Simulation summary

Within r²SCAN+rVV10, C10H8N2O6V2Zn (space group P-1) is found to have a closest H–C contact distance of 1.08 Å, a closest N–C contact distance of 1.33 Å, a closest V–O contact distance of 1.61 Å and a closest Zn–O contact distance of 1.99 Å.
Within r²SCAN+rVV10, trigonal GeSeTe (space group P3m1, trigonal) (remark: doubtful: it includes the strain energy of another functional's geometry) is found to have a formation energy from the elements of -0.01 eV/atom.